Formula & Space group & Case & Functional & Remark & Result \\
\hline
D022 VNi3 & I4/mmm & - & vdW-DF3-opt2 & - & net spin moment 0.0 μB/atom \\
monoclinic LaOS$_2$V & C2/m, #12 & - & r²SCAN & - & energy above the hull (EAH) 3 meV/atom; E$_{coh}$ 5.84 eV atom⁻¹; theoretical density 5.09 g cm⁻³ \\
monoclinic Ni$_5$Pt$_3$ & C2/m, #12 & point defect Au$_{Ni}$ (next to 9 Ni and 3 Pt), 1 in 15 & HSE & doubtful: the cells may be in different spin or electronic states, so their differences needn't come from the stated change & ΔE$_{sub}$ -0.1 eV \\
tetragonal Ag$_2$InMg$_5$ & I4/mcm, #140 & - & r²SCAN & - & E$_{form}$ -0.1 eV atom⁻¹ \\
Sc2MgCSb & P4/mmm & - & r²SCAN & - & average QTAIM atomic volume of Sc 11.5 Å^3; average QTAIM atomic volume of Mg 6.0 Å^3; average QTAIM atomic volume of C 20.2 Å^3; average QTAIM atomic volume of Sb 41.0 Å^3 \\
interface of YAl$_{0.25}$In$_{0.75}$O$_3$ with BaTi$_{0.25}$Ge$_{0.75}$O$_3$ on a (001) PrScO$_3$ substrate & - & - & a dielectric-dependent hybrid + SOC & - & hole barrier from the first layer into the second layer 0.106 eV; calculated band gap of the first layer 5.189 eV; calculated band gap of the second layer 3.222 eV \\
tetragonal MnPd$_5$Sb & P4/mmm, #123 & - & r²SCAN & - & manganese 3d occupation number per atom 5.4; barycentre of the filled part of the Mn 3d band referenced to the Fermi energy -2.91 eV; palladium 4d occupation number per atom 9.4; barycentre of the filled part of the Pd 4d band referenced to the Fermi energy -2.81 eV; antimony 5s occupation number per atom 1.5; barycentre of the filled part of the Sb 5s band referenced to the Fermi energy -10.20 eV \\
ZrMo2O8 & C2/c & - & r²SCAN & - & single-crystal elastic constant C46 23.2 GPa \\
LiNbO3-type PbZnO3 & R3c & at 600 K & r²SCAN & - & phonon thermal conductivity (κ$_{ph}$) 2.7 W m⁻¹ K⁻¹; lattice thermal conductivity κ$_l$ in the absence of isotopic disorder 2.7 W m⁻¹ K⁻¹; lattice thermal conductivity including grain-boundary scattering (100 nm grains) 2.2 W m⁻¹ K⁻¹; lattice thermal diffusivity (D$_{lat}$) 0.85 mm²/s; volumetric heat capacity at constant volume 3.22 MJ/(m³ K); heat-capacity-weighted anharmonic linewidth-to-frequency ratio in percent 6.8 \\
Zr3TcHg2 & P4/mmm & - & r²SCAN & - & ρλ along the worst axis 18.1 ×10⁻¹⁶ Ω m² \\
BeZnSn2Sb4 & I-4 & - & r²SCAN & - & lattice thermal conductivity along the a axis at 300 K from the Boltzmann transport equation with r2SCAN 14.73 W m⁻¹ K⁻¹; lattice thermal conductivity along the b axis at 300 K (BTE, r2SCAN) 14.73 W m⁻¹ K⁻¹; c-axis lattice thermal conductivity at 300 K from the Boltzmann transport equation with r2SCAN 13.29 W m⁻¹ K⁻¹; phonon MFP at 50% of cumulative κ$_L$ at 300 K from the Boltzmann transport equation with r2SCAN 296.3 nm; average lattice thermal conductivity κ$_L$ at 300 K without isotope scattering (Boltzmann transport equation, r2SCAN) 14.63 W m⁻¹ K⁻¹; fractional four-phonon contribution to the inverse lifetime of heat-carrying phonons at 300 K from Boltzmann transport theory at the r2SCAN level 9.8 % \\
hexagonal CeGeNi & P6$_3$/mmc, #194 & - & r²SCAN & - & E$_{form}$ -0.8 eV atom⁻¹ \\
monoclinic Mg$_3$SSe$_2$ & Cc, #9 & point defect H$_{i}$ & HSE & - & (+/-) thermodynamic transition level above the valence band edge 2.09 eV; (+/-) thermodynamic transition level below the conduction band edge 1.76 eV \\
orthorhombic F$_3$La & Pnma, #62 & - & r²SCAN & - & nearest-neighbour bond length d(La–F) 2.44 Å \\
cubic AlMnRuW & F$\bar{4}$3m, #216 & - & r²SCAN & - & G 146 GPa; Young modulus 372 GPa; Poisson ratio 0.27; theoretical density 11.4 g cm⁻³; bulk modulus 272 GPa; universal elastic anisotropy (A$_U$) 0.00 \\
cubic ordered In$_{0.75}$Ga$_{0.25}$P & P$\bar{4}$3m, #215 & point defect Mg$_{Ga}$ & r2SCAN with HSE06 band edges & - & (0/-) thermodynamic transition level above the valence band edge 0.05 eV; (0/-) thermodynamic transition level below the conduction band edge 1.52 eV \\
monoclinic F$_6$InLiNa$_2$ & P2$_1$/c, #14 & - & r²SCAN & - & electron effective mass m$_e$* at 21° to [101] 0.67 m₀; electron effective mass perpendicular to that direction 0.68 m₀ \\
diopside (CaMgO$_6$Si$_2$) & C2/c, #15 & point defect Mg$_{Ca}$, in the growth that favours it most & r2SCAN with HSE06 band edges & - & defect formation energy of the 0 charge state for E$_F$ at the valence band edge 0.31 eV; defect formation energy of the -1 charge state for E$_F$ at the valence band edge 7.82 eV \\
Mg$_{0.877}$Zn$_{0.123}$O & Fm$\bar{3}$m, #225 & chemically disordered alloy & HSE & - & calculated band-gap energy 5.6 eV \\
Sn5GeSi3C & Cm & at 0.5 GPa & r²SCAN & - & electronic density of states near the Fermi level (within about 0.2 eV) 0.048 states/eV per atom \\
tetragonal AgCu$_2$I$_4$ & P$\bar{4}$2m, #111 & - & GGA-PBEsol & - & electronic density of states near the Fermi level (within about 0.2 eV) 0.725 states/eV per atom \\
orthorhombic SrZrO$_3$(010)/MoN(10$\bar{1}$0) junction & - & - & r2SCAN+rVV10 & it rests on a soft mode; an idealized interface; this method failed its lab check & static (relaxed-ion) inverse interfacial capacitance 1.2 m²/F; interface contribution to EOT (relaxed ions) 0.4 Å \\
Li2MgSnCl6 & R3 & - & r²SCAN & - & energy above the hull (EAH) 45 meV/atom; E$_{coh}$ 3.37 eV atom⁻¹; theoretical density 2.74 g cm⁻³; heat of formation with spin-orbit effects included -1.775 eV atom⁻¹ \\
P63/mmc Zr(10-11) on Pnma SrIn2O4(100) & - & - & r2SCAN+rVV10 with HSE06 band edges & this method failed a lab check: a barrier's change between two metals on one substrate & E$_c$ − E$_F$ at the interface -0.350 eV; E$_F$ − E$_v$ at the interface 3.84 eV \\